Computed values

formula, space group, method, result
RhGdI, P-3m1, r²SCAN+rVV10, states at the Fermi level per eV per atom of its element (Gd 5d) 0.027; states at the Fermi level per eV per atom of its element (Gd 4f) 0.007; states at the Fermi level per eV per atom of its element (Rh 4d) 0.27; states at the Fermi level per eV per atom of its element (I 5p) 0.009
AuTiSc2O, P4/mmm, DFT-r2SCAN, states at the Fermi level per eV per atom of its element (Sc 3d) 0.36; states at the Fermi level per eV per atom of its element (Ti 3d) 0.71; states at the Fermi level per eV per atom of its element (Au 5d) 0.085; states at the Fermi level per eV per atom of its element (O 2p) 0.019
RhPd3Bi2O8, P-1, DFT-r2SCAN, states at the Fermi level per eV per atom of its element (Bi 6s) 0.056; states at the Fermi level per eV per atom of its element (Bi 6p) 0.067; states at the Fermi level per eV per atom of its element (Pd 4d) 0.33; states at the Fermi level per eV per atom of its element (Rh 4d) 1.04; states at the Fermi level per eV per atom of its element (O 2p) 0.16
Hf4CoGa3, Pmm2, DFT-r2SCAN, states at the Fermi level per eV per atom of its element (Hf 5d) 0.74; states at the Fermi level per eV per atom of its element (Co 3d) 0.43; states at the Fermi level per eV per atom of its element (Ga 4s) 0.008; states at the Fermi level per eV per atom of its element (Ga 4p) 0.21
Rh4AuZnGa2, P4/mmm, DFT-r2SCAN, states at the Fermi level per eV per atom of its element (Rh 4d) 1.27; states at the Fermi level per eV per atom of its element (Au 5d) 0.61; states at the Fermi level per eV per atom of its element (Zn 3d) 0.015; states at the Fermi level per eV per atom of its element (Ga 4s) 0.033; states at the Fermi level per eV per atom of its element (Ga 4p) 0.14
La2RuIr3Si4, P-4m2, DFT-r2SCAN, states at the Fermi level per eV per atom of its element (La 5d) 0.64; states at the Fermi level per eV per atom of its element (La 4f) 0.080; states at the Fermi level per eV per atom of its element (Ru 4d) 0.41; states at the Fermi level per eV per atom of its element (Ir 5d) 0.38; states at the Fermi level per eV per atom of its element (Si 3p) 0.35
Ga2PdLa6, P-62m, DFT-r2SCAN, states at the Fermi level per eV per atom of its element (La 5d) 0.70; states at the Fermi level per eV per atom of its element (La 4f) 0.081; states at the Fermi level per eV per atom of its element (Pd 4d) 0.13; states at the Fermi level per eV per atom of its element (Ga 4s) 0.010; states at the Fermi level per eV per atom of its element (Ga 4p) 0.22
Fe5Pd6Pt, Immm, DFT-r2SCAN, states at the Fermi level per eV per atom of its element (Fe 3d) 0.75; states at the Fermi level per eV per atom of its element (Pd 4d) 0.23; states at the Fermi level per eV per atom of its element (Pt 5d) 0.43
GaIrCa2, R3m, r²SCAN+rVV10, states at the Fermi level per eV per atom of its element (Ca 3d) 0.39; states at the Fermi level per eV per atom of its element (Ir 5d) 0.46; states at the Fermi level per eV per atom of its element (Ga 4s) 0.076; states at the Fermi level per eV per atom of its element (Ga 4p) 0.67
Sn2Ni3Mn3, R3m, DFT-r2SCAN, states at the Fermi level per eV per atom of its element (Mn 3d) 0.42; states at the Fermi level per eV per atom of its element (Ni 3d) 0.46; states at the Fermi level per eV per atom of its element (Sn 5s) 0.034; states at the Fermi level per eV per atom of its element (Sn 5p) 0.29
Sn5In2Ba2, P4/mmm, DFT-r2SCAN, states at the Fermi level per eV per atom of its element (Ba 5d) 0.37; states at the Fermi level per eV per atom of its element (In 5s) 0.11; states at the Fermi level per eV per atom of its element (In 5p) 0.29; states at the Fermi level per eV per atom of its element (Sn 5s) 0.078; states at the Fermi level per eV per atom of its element (Sn 5p) 0.48
Zr (zirconium), P63/mmc, DFT-r2SCAN, states at the Fermi level per eV per atom of its element (Zr 4d) 1.16
Bi2Mg, C2/m, r²SCAN+rVV10, states at the Fermi level per eV per atom of its element (Bi 6s) 0.027; states at the Fermi level per eV per atom of its element (Bi 6p) 0.51
ZnYLa2Te5, Cmc21, r²SCAN+rVV10, states at the Fermi level per eV per atom of its element (La 5d) 0.52; states at the Fermi level per eV per atom of its element (La 4f) 0.18; states at the Fermi level per eV per atom of its element (Y 4d) 0.41; states at the Fermi level per eV per atom of its element (Zn 3d) 0.002; states at the Fermi level per eV per atom of its element (Te 5s) 0.004; states at the Fermi level per eV per atom of its element (Te 5p) 0.036
Al3Cu2Mg9Si7, P-6, DFT-r2SCAN, states at the Fermi level per eV per atom of its element (Cu 3d) 0.050; states at the Fermi level per eV per atom of its element (Al 3p) 0.072; states at the Fermi level per eV per atom of its element (Si 3p) 0.29
Ru2SrC2, Fddd, DFT-r2SCAN, states at the Fermi level per eV per atom of its element (Sr 4d) 0.12; states at the Fermi level per eV per atom of its element (Ru 4d) 0.25; states at the Fermi level per eV per atom of its element (C 2p) 0.090
Ni2AgIn2, P4/mbm, DFT-r2SCAN, states at the Fermi level per eV per atom of its element (Ni 3d) 0.57; states at the Fermi level per eV per atom of its element (Ag 4d) 0.051; states at the Fermi level per eV per atom of its element (In 5s) 0.051; states at the Fermi level per eV per atom of its element (In 5p) 0.35
In5Ba5O12, P-1, DFT-r2SCAN, states at the Fermi level per eV per atom of its element (Ba 5d) 0.037; states at the Fermi level per eV per atom of its element (In 5s) 0.078; states at the Fermi level per eV per atom of its element (In 5p) 0.053; states at the Fermi level per eV per atom of its element (O 2p) 0.041
Pd4Si, Fdd2, DFT-r2SCAN, states at the Fermi level per eV per atom of its element (Pd 4d) 0.32; states at the Fermi level per eV per atom of its element (Si 3p) 0.34
BaSb2, P21/m, r²SCAN+rVV10, states at the Fermi level per eV per atom of its element (Ba 5d) 0.040; states at the Fermi level per eV per atom of its element (Sb 5s) 0.011; states at the Fermi level per eV per atom of its element (Sb 5p) 0.082
Sn8InBa3, P3m1, DFT-r2SCAN, states at the Fermi level per eV per atom of its element (Ba 5d) 0.24; states at the Fermi level per eV per atom of its element (In 5s) 0.055; states at the Fermi level per eV per atom of its element (In 5p) 0.39; states at the Fermi level per eV per atom of its element (Sn 5s) 0.080; states at the Fermi level per eV per atom of its element (Sn 5p) 0.24
Y5TeSe5, C2/m, r²SCAN+rVV10, states at the Fermi level per eV per atom of its element (Y 4d) 0.63; states at the Fermi level per eV per atom of its element (Te 5s) 0.004; states at the Fermi level per eV per atom of its element (Te 5p) 0.074; states at the Fermi level per eV per atom of its element (Se 4p) 0.061
BiCuBaSb, P4/nmm, r²SCAN+rVV10, states at the Fermi level per eV per atom of its element (Ba 5d) 0.45; states at the Fermi level per eV per atom of its element (Cu 3d) 0.19; states at the Fermi level per eV per atom of its element (Bi 6s) 0.029; states at the Fermi level per eV per atom of its element (Bi 6p) 0.58; states at the Fermi level per eV per atom of its element (Sb 5s) 0.010; states at the Fermi level per eV per atom of its element (Sb 5p) 0.64
ErGa, Cmcm, DFT-r2SCAN, states at the Fermi level per eV per atom of its element (Er 5d) 0.76; states at the Fermi level per eV per atom of its element (Ga 4s) 0.008; states at the Fermi level per eV per atom of its element (Ga 4p) 0.26
ordered In0.5Al0.5, P21/m, DFT-r2SCAN, states at the Fermi level per eV per atom of its element (In 5s) 0.10; states at the Fermi level per eV per atom of its element (In 5p) 0.30; states at the Fermi level per eV per atom of its element (Al 3p) 0.23
SnPd5Se, P4/mmm, DFT-r2SCAN, states at the Fermi level per eV per atom of its element (Pd 4d) 0.55; states at the Fermi level per eV per atom of its element (Sn 5s) 0.076; states at the Fermi level per eV per atom of its element (Sn 5p) 0.66; states at the Fermi level per eV per atom of its element (Se 4p) 0.66
IrCo2Y5, I4/mcm, DFT-r2SCAN, states at the Fermi level per eV per atom of its element (Y 4d) 0.71; states at the Fermi level per eV per atom of its element (Co 3d) 0.60; states at the Fermi level per eV per atom of its element (Ir 5d) 0.17
GaMnTi2, P4/mmm, DFT-r2SCAN, states at the Fermi level per eV per atom of its element (Ti 3d) 0.45; states at the Fermi level per eV per atom of its element (Mn 3d) 0.15; states at the Fermi level per eV per atom of its element (Ga 4s) 0.004; states at the Fermi level per eV per atom of its element (Ga 4p) 0.042
Y11Ir4Zn9, Cmmm, DFT-r2SCAN, states at the Fermi level per eV per atom of its element (Y 4d) 0.70; states at the Fermi level per eV per atom of its element (Ir 5d) 0.23; states at the Fermi level per eV per atom of its element (Zn 3d) 0.010
AlRhSc2, P4/mmm, DFT-r2SCAN, states at the Fermi level per eV per atom of its element (Sc 3d) 0.55; states at the Fermi level per eV per atom of its element (Rh 4d) 0.43; states at the Fermi level per eV per atom of its element (Al 3p) 0.25
LaCaGe, P-62m, DFT-r2SCAN, states at the Fermi level per eV per atom of its element (Ca 3d) 0.14; states at the Fermi level per eV per atom of its element (La 5d) 0.30; states at the Fermi level per eV per atom of its element (La 4f) 0.031; states at the Fermi level per eV per atom of its element (Ge 4s) 0.006; states at the Fermi level per eV per atom of its element (Ge 4p) 0.11
Y4BCl5, C2/m, r²SCAN+rVV10, states at the Fermi level per eV per atom of its element (Y 4d) 0.77; states at the Fermi level per eV per atom of its element (B 2p) 0.085; states at the Fermi level per eV per atom of its element (Cl 3p) 0.036